First-principles data

We ran r2SCAN meta-GGA on CoP (Pnma) and found that its total spin moment is 0.29 μB/formula unit.
We ran r2SCAN meta-GGA on AlCr2AsO8 (Imm2) and found that its total spin moment is 4.00 μB/formula unit.